{"compound": "chalcopyrite-type ZnGeP2", "method": "the relaxation of a second structure type (r2SCAN)", "calculated change in the Kohn–Sham gap on adopting the α-NaFeO2 structure type [eV]": -1.43, "V(α-NaFeO2 type)/V(original phase) − 1 [%]": -17.0}